DFT results

Lu2MgGe2 [#127] by r²SCAN → real part of the relative permittivity at 633 nm 12, absorptive part ε2 of the complex permittivity for 633 nm light 20
LaSc2Zr [#160] by r²SCAN → real part of the relative permittivity at 633 nm -6.6, absorptive part ε2 of the complex permittivity for 633 nm light 24